Calculated properties

r²SCAN gives triclinic Dy5Mo(BO3)6 (No. 2) a shear modulus of elasticity of 59 GPa and a Young's modulus E of 158 GPa.